First-principles data

Formula & Symmetry & Case & Method & Result & measured \\
\hline
CoMg₇Zn & #174 & - & r2SCAN & density ρ 2.829 g cm⁻³; average nearest-neighbor distance ⟨d_NN⟩ 2.741 angstrom; lattice parameter a 7.939 angstrom; lattice constant c 3.167 angstrom; average nearest-neighbor distance around Zn (CN = 11) 2.951 angstrom; average nearest-neighbor distance around Mg (CN = 11) 3.030 angstrom & - \\
P63/mmc Co(0001) on Fm-3m Cu(111) & - & - & r2SCAN+rVV10 & work of separation 4.06 J m⁻²; shortest film–substrate distance 2.52 angstrom; CPD 0.0211 eV & - \\
C₁₆H₁₄N₂O₂S & #2 & - & HSE06 & computed smallest direct gap 3.68 eV; computed energy gap including spin-orbit interaction 3.61 eV & - \\
C₁₆H₁₀HgN₄O₂ & #2 & external pressure of 2 GPa & HSE06+D3(BJ) & CBM effective mass 0.71 m0 & - \\
potassium tetracyanocuprate(I) & #161 & - & r2SCAN & modulus of rigidity (G) 7.0 GPa; Young's modulus (Y) 18.6 GPa; ν 0.33; density ρ 2.07 g cm⁻³; bulk modulus (K) 18.0 GPa; universal anisotropy index A^U 0.33 & density 2.03 g/cm³ \\
AlGeO3 & C2/m & - & G0W0@r2SCAN, with spin-orbit coupling where it matters, at 300 K & hole DOS effective mass (G0W0) 2.57 m0 & - \\
wurtzite-derived Mg₂SbN₃ & - & temperature: 300, mass of: Sb, mass: 28.1 & Boltzmann equation in the hybrid HSE06, with Sb's mass set to 28.1 & wave-like tunneling fraction of κ_L at 300 K from the HSE06 Boltzmann transport equation with one element's atomic mass altered 0.65 %; four-phonon scattering fraction for heat-carrying phonons at 300 K (BTE, HSE06, one element's mass changed) 3.0 %; MFP above which phonons carry half of the heat at 300 K (HSE06 Boltzmann transport, mass of one element altered) 150.4 nm; lattice thermal conductivity along the a axis at 300 K from the Boltzmann transport equation using HSE06, with the mass of one element altered 54.97 W m-1 K-1; lattice thermal conductivity along the b axis at 300 K from the Boltzmann transport equation in HSE06 with the atomic mass of one element changed 61.41 W m-1 K-1; HSE06 phonon thermal conductivity in the c direction at 300 K from the Boltzmann transport equation with the mass of one atomic species changed 70.49 W m-1 K-1 & - \\
Sc₄SbTe₄(101) surface & #12 & Sc₄SbTe₄ termination above Sc₄SbTe₄ & r2SCAN+rVV10 & specific surface energy 0.57 J m⁻² & - \\
CuInTeS & #9 & - & r2SCAN & (∂E_g/∂T)_V at 300 K -0.14 meV/K; fixed-lattice el-ph contribution to ΔE_g(ZPR) -28 meV; vibrational correction to the static bandgap at 300 K without lattice expansion -59 meV & - \\
ZnMnSi2O6 & C2/c & - & HSE06, on the structure from r2SCAN, of the electrons alone, at long wavelengths & double refraction 0.044; n 1.711 & - \\
Y₄Al₄O₁₁ & #6 & mobile holes (h⁺) & HSE06 with spin–orbit coupling & maximum power factor divided by relaxation time at 300 K 5.0 ×10¹⁰ W/(m K² s); maximum power factor divided by relaxation time at 600 K 11 ×10¹⁰ W/(m K² s); maximum power factor divided by relaxation time at 900 K 16 ×10¹⁰ W/(m K² s) & - \\
Mg₅Se₃Te₂ & #44 & - & r2SCAN & wavenumber of the lowest-lying optical phonon at the Brillouin zone centre (negative if imaginary) 45.34 cm-1 & - \\
Pnnm FeP2(010) on Fm-3m ZrO2(110) & - & - & r2SCAN+rVV10 with HSE06 band edges & barrier height for holes going from the film to the substrate 2.55 eV; barrier height for electrons going from the substrate to the film -0.829 eV & - \\
MgIr₅Al₄ & #123 & - & r2SCAN & electric field gradient (EFG) V_zz at magnesium nuclei 0.28 ×10²¹ V/m²; electric field gradient asymmetry η at the magnesium nucleus 0.00; magnitude of the Mg quadrupole coupling constant 1.33 MHz; highest Mg NQR frequency 0.398 MHz & - \\
TaNb₃Ru₂ & #65 & - & r2SCAN & imaginary dielectric function ε_2 (interband only) at 3 eV 22; imaginary dielectric function ε_2 (interband only) at 5 eV 17 & - \\
HfZrAl6 & I4mm & - & r2SCAN & computed energy gap 0.00 eV & - \\